Simulation summary

derived from the RPA on the volume (on r2SCAN's orbitals) run on NiTh4N4 (I4/mmm) finished: mass of Th per volume by the RPA = 10.28 g/cm³